In experiments on BiAgSe2 (P-3m1), the formation enthalpy is -94.1 kJ/mol, or -0.244 eV/atom (298 K, EMF). At the r2SCAN level, BiAgSe2 (space group P-42_1m) shows a formation enthalpy of -0.29 eV per atom.

At the r2SCAN level, a neutral Ga vacancy in La4Ga2O9 cuspidine (site 4e at 0.28 0.69 0.87, Ga-rich) shows a defect formation energy without geometry optimisation of 9.87 eV and a net moment change of 1 μB.

At the r2SCAN shifted to the HSE06 gap + spin-orbit coupling level, RbPbPS4 (space group P2_12_12_1) shows a static refractive index n(0) of 2.34, an ε_inf of 5.47, an index of refraction at 589 nm of 2.49, a long-wavelength refractive-index anisotropy of 0.099, a birefringence Δn at 589 nm of 0.150 and an Abbe's number of 11.

According to r2SCAN, Zr6NiTe2 (space group P-62m) has a C11 of 211 GPa, a C12 of 82.8 GPa, a C13 of 77.5 GPa, a C33 of 194 GPa and a C44 of 72.0 GPa.